Computed values

NiIrSn₂ in Pmma, no. 51 | r2SCAN meta-GGA | spectral reflectance R(λ) at 450 nm 47 % | spectral reflectance R(λ) at 550 nm 54 % | spectral reflectance R(λ) at 633 nm 57 % | spectral reflectance R(λ) at 650 nm 58 %
Sc2BS in R-3m, (10-11) surface | r2SCAN meta-GGA | work function φ 2.58 eV
(0001)-oriented Y₂Pd₆B surface in R3̄m, no. 166, 13.9 Å thick | GGA-PBEsol | E_surf 1.43 J/m^2
YMg3Cu in I4mm | r2SCAN meta-GGA | CIE L* 81 | CIE 1976 a* coordinate 2 | CIE b* -4 | CIELAB chroma C* 5
C₃₈H₃₂Cl₄Si₂ in P1̄, no. 2 | r2SCAN+rVV10 | electron effective mass 1.70 m_e
ZnAs₂O₄ in P4₂/mbc, no. 135 | r2SCAN meta-GGA | rms vibrational amplitude of zinc in the c direction at 298 K 0.074 Å | u_rms of Zn perpendicular to c at 298 K 0.116 Å | rms vibrational amplitude of arsenic in the c direction at 298 K 0.088 Å | u_rms of As perpendicular to c at 298 K 0.099 Å | rms vibrational amplitude of oxygen in the c direction at 298 K 0.085 Å | u_rms of O perpendicular to c at 298 K 0.122 Å
Mn₃CoSi₄ in R3, no. 146 | r2SCAN meta-GGA (remark: metallic, and in good metals electrons carry most of the heat) | bulk/shear modulus ratio 1.76 | compressional wave velocity 7.36 km s⁻¹ | transverse elastic wave velocity vt 4.18 km s⁻¹ | average sound speed v_avg 4.65 km s⁻¹ | Debye temperature TD 613 K | minimum lattice thermal conductivity 1.7 W/mK
AgHg2GaSe4 in I-42m | PET-OMat-S (machine-learned potential) | elastic stiffness constant C44 22.34 GPa | Voigt-Reuss-Hill Poisson ratio ν_VRH 0.344 | longitudinal sound velocity vl (polycrystalline) 3.161 km s⁻¹ | aggregate shear-wave velocity VS 1.542 km s⁻¹ | elastic Debye temperature θD 169.3 K